First-principles data

Compound & Space group & Functional & Remark & Result \\
\hline
TlOsTaO6 & Cm & r²SCAN shifted to the HSE06 gap & - & computed E$_{onset}$ − E$_{g}$ 0.14 eV; direct-transition absorption onset at α = 10 × 10⁴ cm⁻¹ 1.12 eV; coefficient of direct absorption for 589 nm light 13 per μm; ideal solar cell efficiency η (thickness L = 0.5 μm, direct absorption) 25.5 % \\
Ti$_{6}$LaO$_{12}$ & Cm & r²SCAN+U shifted to the HSE06 gap & - & computed E$_{onset}$ − E$_{g}$ 0.08 eV; direct-transition absorption onset at α = 10 × 10⁴ cm⁻¹ 1.30 eV; coefficient of direct absorption for 589 nm light 20 per μm; ideal solar cell efficiency η (thickness L = 0.5 μm, direct absorption) 30.2 % \\
LaCuW2O8 & P-1 & r²SCAN shifted to the HSE06 gap & - & computed E$_{onset}$ − E$_{g}$ 0.10 eV; direct-transition absorption onset at α = 10 × 10⁴ cm⁻¹ 2.86 eV; coefficient of direct absorption for 589 nm light 0.00 per μm; ideal solar cell efficiency η (thickness L = 0.5 μm, direct absorption) 7.0 % \\
CsCe2Cl6 & P-31m & r²SCAN+U shifted to the HSE06 gap & - & computed E$_{onset}$ − E$_{g}$ 0.10 eV; direct-transition absorption onset at α = 10 × 10⁴ cm⁻¹ 0.86 eV; coefficient of direct absorption for 589 nm light 2.2 per μm; ideal solar cell efficiency η (thickness L = 0.5 μm, direct absorption) 16.7 % \\
MgV4O4(PO4)4 & P-1 & r²SCAN+U shifted to the HSE06 gap & - & computed E$_{onset}$ − E$_{g}$ 0.17 eV; direct-transition absorption onset at α = 10 × 10⁴ cm⁻¹ 3.33 eV; coefficient of direct absorption for 589 nm light 0.00 per μm; ideal solar cell efficiency η (thickness L = 0.5 μm, direct absorption) 9.2 % \\
AmOS & Cmce & r²SCAN shifted to the HSE06 gap & - & computed E$_{onset}$ − E$_{g}$ 0.11 eV; direct-transition absorption onset at α = 10 × 10⁴ cm⁻¹ 2.19 eV; coefficient of direct absorption for 589 nm light 0.00 per μm; ideal solar cell efficiency η (thickness L = 0.5 μm, direct absorption) 19.0 % \\
SnSrCl$_{4}$ & I-4m2 & r²SCAN+rVV10 shifted to the HSE06 gap & - & computed E$_{onset}$ − E$_{g}$ 0.00 eV; direct-transition absorption onset at α = 10 × 10⁴ cm⁻¹ 2.80 eV; coefficient of direct absorption for 589 nm light 0.00 per μm; ideal solar cell efficiency η (thickness L = 0.5 μm, direct absorption) 8.4 % \\
AcFeN3 & C2/m & r²SCAN shifted to the HSE06 gap & - & computed E$_{onset}$ − E$_{g}$ 0.04 eV; direct-transition absorption onset at α = 10 × 10⁴ cm⁻¹ 2.40 eV; coefficient of direct absorption for 589 nm light 3.1 per μm; ideal solar cell efficiency η (thickness L = 0.5 μm, direct absorption) 21.0 % \\
NaVP2Se6 & C2 & r²SCAN+rVV10 shifted to the HSE06 gap & - & computed E$_{onset}$ − E$_{g}$ 0.02 eV; coefficient of direct absorption for 589 nm light 4.3 per μm; ideal solar cell efficiency η (thickness L = 0.5 μm, direct absorption) 21.4 % \\
ordered ZnSe$_{0.8}$S$_{0.2}$ & P3m1 & r²SCAN shifted to the HSE06 gap & - & computed E$_{onset}$ − E$_{g}$ 0.10 eV; direct-transition absorption onset at α = 10 × 10⁴ cm⁻¹ 4.01 eV; coefficient of direct absorption for 589 nm light 0.00 per μm; ideal solar cell efficiency η (thickness L = 0.5 μm, direct absorption) 10.8 % \\
C$_{18}$H$_{11}$F & P2$_{1}$ & r²SCAN+rVV10 shifted to the HSE06 gap & - & computed E$_{onset}$ − E$_{g}$ 0.05 eV; coefficient of direct absorption for 589 nm light 0.00 per μm; ideal solar cell efficiency η (thickness L = 0.5 μm, direct absorption) 15.0 % \\
LiCuPaS3 & P21/m & r²SCAN shifted to the HSE06 gap & - & computed E$_{onset}$ − E$_{g}$ 0.02 eV; direct-transition absorption onset at α = 10 × 10⁴ cm⁻¹ 0.85 eV; coefficient of direct absorption for 589 nm light 4.4 per μm; ideal solar cell efficiency η (thickness L = 0.5 μm, direct absorption) 25.3 % \\
SrCsAs & Pnma & r²SCAN+rVV10 shifted to the HSE06 gap & - & computed E$_{onset}$ − E$_{g}$ 0.16 eV; direct-transition absorption onset at α = 10 × 10⁴ cm⁻¹ 2.83 eV; coefficient of direct absorption for 589 nm light 0.00 per μm; ideal solar cell efficiency η (thickness L = 0.5 μm, direct absorption) 14.2 % \\
ZrZnBa$_{2}$Se$_{5}$ & Cmc2$_{1}$ & r²SCAN+rVV10 shifted to the HSE06 gap & - & computed E$_{onset}$ − E$_{g}$ 0.38 eV; direct-transition absorption onset at α = 10 × 10⁴ cm⁻¹ 2.75 eV; coefficient of direct absorption for 589 nm light 1.8 per μm; ideal solar cell efficiency η (thickness L = 0.5 μm, direct absorption) 21.6 % \\
BaAg2SiS4 & I222 & r²SCAN shifted to the HSE06 gap & - & computed E$_{onset}$ − E$_{g}$ 1.31 eV; direct-transition absorption onset at α = 10 × 10⁴ cm⁻¹ 3.74 eV; coefficient of direct absorption for 589 nm light 0.00 per μm; ideal solar cell efficiency η (thickness L = 0.5 μm, direct absorption) 3.3 % \\
ZrBaN$_{2}$ & P4/nmm & r²SCAN shifted to the HSE06 gap & - & computed E$_{onset}$ − E$_{g}$ 0.01 eV; direct-transition absorption onset at α = 10 × 10⁴ cm⁻¹ 2.97 eV; coefficient of direct absorption for 589 nm light 2.6 per μm; ideal solar cell efficiency η (thickness L = 0.5 μm, direct absorption) 20.8 % \\
AuAgK$_{2}$H$_{6}$ & I4/mmm & r²SCAN shifted to the HSE06 gap & - & computed E$_{onset}$ − E$_{g}$ 0.05 eV; direct-transition absorption onset at α = 10 × 10⁴ cm⁻¹ 2.44 eV; coefficient of direct absorption for 589 nm light 0.00 per μm; ideal solar cell efficiency η (thickness L = 0.5 μm, direct absorption) 15.7 % \\
InCdBiS$_{4}$ & Imma & r²SCAN+rVV10 shifted to the HSE06 gap & - & computed E$_{onset}$ − E$_{g}$ 1.12 eV; direct-transition absorption onset at α = 10 × 10⁴ cm⁻¹ 3.09 eV; coefficient of direct absorption for 589 nm light 0.00 per μm; ideal solar cell efficiency η (thickness L = 0.5 μm, direct absorption) 5.7 % \\
In$_{10}$CuAgS$_{16}$ & P-4m2 & r²SCAN shifted to the HSE06 gap & - & computed E$_{onset}$ − E$_{g}$ 1.25 eV; direct-transition absorption onset at α = 10 × 10⁴ cm⁻¹ 3.01 eV; coefficient of direct absorption for 589 nm light 0.86 per μm; ideal solar cell efficiency η (thickness L = 0.5 μm, direct absorption) 16.4 % \\
ScHS & P-6m2 & r²SCAN shifted to the HSE06 gap & - & computed E$_{onset}$ − E$_{g}$ 0.01 eV; direct-transition absorption onset at α = 10 × 10⁴ cm⁻¹ 2.71 eV; coefficient of direct absorption for 589 nm light 6.7 per μm; ideal solar cell efficiency η (thickness L = 0.5 μm, direct absorption) 28.3 % \\
TbLa$_{2}$Tl$_{3}$S$_{6}$ & C2/m & r²SCAN+rVV10 shifted to the HSE06 gap & 4f levels left out & computed E$_{onset}$ − E$_{g}$ 0.88 eV; direct-transition absorption onset at α = 10 × 10⁴ cm⁻¹ 3.85 eV; coefficient of direct absorption for 589 nm light 0.00 per μm; ideal solar cell efficiency η (thickness L = 0.5 μm, direct absorption) 2.0 % \\
VTl$_{2}$CsSe$_{4}$ & I-42m & r²SCAN+rVV10 shifted to the HSE06 gap & - & computed E$_{onset}$ − E$_{g}$ 0.02 eV; direct-transition absorption onset at α = 10 × 10⁴ cm⁻¹ 2.59 eV; coefficient of direct absorption for 589 nm light 0.00 per μm; ideal solar cell efficiency η (thickness L = 0.5 μm, direct absorption) 13.8 % \\
WNaKCl$_{6}$ & P-31c & r²SCAN+U+rVV10 shifted to the HSE06 gap & - & computed E$_{onset}$ − E$_{g}$ 0.22 eV; direct-transition absorption onset at α = 10 × 10⁴ cm⁻¹ 3.17 eV; coefficient of direct absorption for 589 nm light 0.00 per μm; ideal solar cell efficiency η (thickness L = 0.5 μm, direct absorption) 9.7 % \\
Na3Ca2WO6 & C2/m & r²SCAN+U shifted to the HSE06 gap & - & computed E$_{onset}$ − E$_{g}$ 0.20 eV; direct-transition absorption onset at α = 10 × 10⁴ cm⁻¹ 4.56 eV; coefficient of direct absorption for 589 nm light 2.0 per μm; ideal solar cell efficiency η (thickness L = 0.5 μm, direct absorption) 7.1 % \\
BaIr4In2Sn4 & I-42m & r²SCAN shifted to the HSE06 gap + SOC & - & computed E$_{onset}$ − E$_{g}$ 0.26 eV; direct-transition absorption onset at α = 10 × 10⁴ cm⁻¹ 1.06 eV; coefficient of direct absorption for 589 nm light 34 per μm; ideal solar cell efficiency η (thickness L = 0.5 μm, direct absorption) 1.0 % \\
In$_{2}$Zn$_{3}$Te$_{6}$ & R3 & r²SCAN shifted to the HSE06 gap + SOC & - & computed E$_{onset}$ − E$_{g}$ 0.14 eV; direct-transition absorption onset at α = 10 × 10⁴ cm⁻¹ 2.52 eV; coefficient of direct absorption for 589 nm light 3.9 per μm; ideal solar cell efficiency η (thickness L = 0.5 μm, direct absorption) 28.1 % \\
Ba8Bi4O17 & I4mm & r²SCAN shifted to the HSE06 gap & - & computed E$_{onset}$ − E$_{g}$ 0.63 eV; direct-transition absorption onset at α = 10 × 10⁴ cm⁻¹ 2.58 eV; coefficient of direct absorption for 589 nm light 0.00 per μm; ideal solar cell efficiency η (thickness L = 0.5 μm, direct absorption) 10.2 % \\
CaAl2B28 & P1 & r²SCAN shifted to the HSE06 gap & - & computed E$_{onset}$ − E$_{g}$ 0.49 eV; direct-transition absorption onset at α = 10 × 10⁴ cm⁻¹ 3.33 eV; coefficient of direct absorption for 589 nm light 4.2 per μm; ideal solar cell efficiency η (thickness L = 0.5 μm, direct absorption) 20.1 % \\
Pb2Te3 & C2/c & r²SCAN+rVV10 shifted to the HSE06 gap & - & computed E$_{onset}$ − E$_{g}$ 0.06 eV; direct-transition absorption onset at α = 10 × 10⁴ cm⁻¹ 1.54 eV; coefficient of direct absorption for 589 nm light 46 per μm; ideal solar cell efficiency η (thickness L = 0.5 μm, direct absorption) 24.9 % \\
VCuK$_{2}$Se$_{4}$ & Fddd & r²SCAN+rVV10 shifted to the HSE06 gap & - & computed E$_{onset}$ − E$_{g}$ 0.24 eV; direct-transition absorption onset at α = 10 × 10⁴ cm⁻¹ 2.30 eV; coefficient of direct absorption for 589 nm light 0.39 per μm; ideal solar cell efficiency η (thickness L = 0.5 μm, direct absorption) 17.2 % \\
RhNaTe$_{2}$ & P-3m1 & r²SCAN+rVV10 shifted to the HSE06 gap & - & computed E$_{onset}$ − E$_{g}$ 0.41 eV; direct-transition absorption onset at α = 10 × 10⁴ cm⁻¹ 1.40 eV; coefficient of direct absorption for 589 nm light 52 per μm; ideal solar cell efficiency η (thickness L = 0.5 μm, direct absorption) 17.3 % \\
AuFe$_{2}$RbCl$_{8}$ & P-1 & r²SCAN+U+rVV10 shifted to the HSE06 gap & - & computed E$_{onset}$ − E$_{g}$ 0.06 eV; direct-transition absorption onset at α = 10 × 10⁴ cm⁻¹ 2.99 eV; coefficient of direct absorption for 589 nm light 0.00 per μm; ideal solar cell efficiency η (thickness L = 0.5 μm, direct absorption) 7.7 % \\